Simulation summary

Q: What does r2SCAN give for TiTa2 [Fd-3m] (remark: doubtful)?
A: The unit-cell volume (Z = 8) is 456.0 Å³.

Q: What does r2SCAN give for MgZr2Au2 intermetallic [P4/mbm]?
A: The unit-cell volume is 205.4 Å³ and the number of formula units Z is 2.

Q: What does r2SCAN give for Ba2SiTeSe3 [P21/m]?
A: The unit-cell volume (14 atoms) is 454.2 Å³.

Q: What does PET-OMat-S (machine-learned potential) give for Co2CrGa [Fm-3m]?
A: The unit-cell volume is 187.3 Å³ and the number of formula units Z is 4.